Simulation summary

compound, space group, case, functional, remark, result
rhombohedral CdMgSeTe, "R3m, #160", nitrogen substitutional on selenium, DD-RSH-CAM, -, acceptor ionization energy (-/0) 0.11 eV; (-/0) CTL below the CBM 2.24 eV
Ga2TeSe4, I4/m, F on Se's site, r2SCAN+rVV10 with HSE06 band edges, -, (-/+) CTL above the VBM 1.18 eV; (-/+) CTL below the CBM 1.02 eV
amorphous ZrO2, -, "Se on Zr's site, mean over sites", HSE, this method failed its lab check; a learned potential made the glass, (+/2+) CTL above the VBM 2.10 eV; (+/2+) CTL below the CBM 3.10 eV; (0/+) CTL above the VBM 0.96 eV; donor ionization energy (0/+) 4.25 eV; acceptor ionization energy (-/0) 3.82 eV; (-/0) CTL below the CBM 1.39 eV
hexagonal lanthana, -, fluorine substitutional on oxygen neighboring a germanium substitutional on lanthanum, PBE0, -, (0/2+) CTL above the VBM 3.71 eV
tetragonal Ag2CdSiTe4, "I-42m, #121", silver vacancy, HSE, -, acceptor ionization energy (-/0) 0.04 eV; (-/0) CTL below the CBM 1.07 eV
2H-WS2, P63/mmc, Zr on W's site, r2SCAN+rVV10 with HSE06 band edges, further charges may be stable, (2-/-) CTL above the VBM 0.80 eV; (2-/-) CTL below the CBM 0.77 eV
4H-silicon carbide, "P6_3mc, #186", phosphorus substitutional on silicon neighboring a vanadium substitutional on silicon, HSE, -, (+/2+) CTL above the VBM 0.54 eV; (+/2+) CTL below the CBM 2.60 eV; (0/+) CTL above the VBM 1.51 eV; donor ionization energy (0/+) 1.63 eV
huntite-type YAB, -, "beryllium substitutional on boron, 9e site (0.56, 0, 0.5)", r2SCAN with HSE06 band edges, further charges may be stable, acceptor ionization energy (-/0) 1.72 eV; (-/0) CTL below the CBM 5.65 eV
4H-tin disulfide, -, niobium substitutional on tin, r2SCAN+rVV10 with HSE06 band edges, -, (0/+) CTL above the VBM 1.22 eV; donor ionization energy (0/+) 0.93 eV; acceptor ionization energy (-/0) 2.06 eV; (-/0) CTL below the CBM 0.09 eV
MoSeS, P-3m1, N on S's site, r2SCAN+rVV10 with HSE06 band edges, -, acceptor ionization energy (-/0) 0.30 eV; (-/0) CTL below the CBM 0.96 eV
rhombohedral Li8PbO6 (octalithium plumbate), "R-3, #148", hydrogen interstitial, HSE, further charges may be stable, (-/+) CTL above the VBM 3.43 eV; (-/+) CTL below the CBM 0.65 eV
monoclinic BaP3, "C2/m, #12", hydrogen interstitial, r2SCAN+rVV10 with HSE06 band edges, -, (0/+) CTL above the VBM 1.14 eV; donor ionization energy (0/+) 0.03 eV
monoclinic AsBePSi, "Cc, #9", arsenic vacancy, r2SCAN with HSE06 band edges, -, (0/+) CTL above the VBM 0.82 eV; donor ionization energy (0/+) 0.89 eV; acceptor ionization energy (-/0) 1.51 eV; (-/0) CTL below the CBM 0.20 eV
monoclinic Ga2P4Sr3, "C2/c, #15", "phosphorus vacancy, Wyckoff position 8f (0.16, 0.08, 0.58)", r2SCAN with HSE06 band edges, further charges may be stable, acceptor ionization energy (-/0) 1.03 eV; (-/0) CTL below the CBM 0.75 eV
tetragonal MgSe2Zn, "P-4m2, #115", selenium-on-zinc antisite, HSE, further charges may be stable, (+/2+) CTL above the VBM 0.41 eV; (+/2+) CTL below the CBM 2.53 eV; (0/+) CTL above the VBM 0.76 eV; donor ionization energy (0/+) 2.18 eV; (2-/0) CTL above the VBM 1.97 eV; (2-/0) CTL below the CBM 0.97 eV
triclinic IrO9P3, "P-1, #2", "oxygen vacancy, 2i Wyckoff site with reduced coordinates (0.33, 0.88, 0.07)", DD-RSH-CAM, further charges may be stable, acceptor ionization energy (-/0) 5.17 eV; (-/0) CTL below the CBM 2.21 eV; (2-/-) CTL above the VBM 7.13 eV; (2-/-) CTL below the CBM 0.24 eV
trigonal CN2O2Sm2, "P-3m1, #164", nitrogen vacancy, r2SCAN with HSE06 band edges, further charges may be stable; 4f levels left out, (0/+) CTL above the VBM 4.06 eV; donor ionization energy (0/+) 0.99 eV; acceptor ionization energy (-/0) 4.56 eV; (-/0) CTL below the CBM 0.49 eV; (2-/-) CTL above the VBM 4.74 eV; (2-/-) CTL below the CBM 0.30 eV
tri-α-PbO2-type zinc tantalate, -, "nitrogen substitutional on oxygen, crystallographic site 8d, x/a = 0.24, y/b = 0.21, z/c = 0.07", r2SCAN with HSE06 band edges, -, (0/+) CTL above the VBM 1.41 eV; donor ionization energy (0/+) 3.24 eV; acceptor ionization energy (-/0) 1.58 eV; (-/0) CTL below the CBM 3.07 eV
orthorhombic Ca3Ge2Sr, "Pmc2_1, #26", "germanium vacancy, 2a position with (x, y, z) = (0, 0.36, 0.76)", r2SCAN with HSE06 band edges, further charges may be stable, (+/2+) CTL above the VBM 0.48 eV; (+/2+) CTL below the CBM 0.33 eV; (0/+) CTL above the VBM 0.80 eV; donor ionization energy (0/+) 0.01 eV
tetragonal AgCu2PSe4, "I-42m, #121", copper vacancy, r2SCAN with HSE06 band edges, -, acceptor ionization energy (-/0) 0.04 eV; (-/0) CTL below the CBM 1.21 eV
chalcopyrite silver gallium telluride, -, tellurium vacancy, HSE, -, (0/2+) CTL above the VBM 0.36 eV; (0/2+) CTL below the CBM 0.92 eV; acceptor ionization energy (-/0) 0.71 eV; (-/0) CTL below the CBM 0.56 eV; (2-/-) CTL above the VBM 0.89 eV; (2-/-) CTL below the CBM 0.38 eV
monoclinic IrPSb, "P2_1/c, #14", carbon substitutional on phosphorus, r2SCAN with HSE06 band edges, further charges may be stable, acceptor ionization energy (-/0) 0.01 eV; (-/0) CTL below the CBM 1.45 eV
monoclinic Bi2O3 (bismuth(III) oxide), "P2_1/c, #14", "tin substitutional on bismuth, 4e site (0.21, 0.59, 0.07)", HSE, -, (-/+) CTL above the VBM 1.64 eV; (-/+) CTL below the CBM 1.70 eV
monoclinic Cd3SSe2, "Cc, #9", "fluorine substitutional on selenium, 4a position with (x, y, z) = (0.38, 0.25, 0.63)", r2SCAN+rVV10 with HSE06 band edges, -, (0/+) CTL above the VBM 1.67 eV; donor ionization energy (0/+) 0.02 eV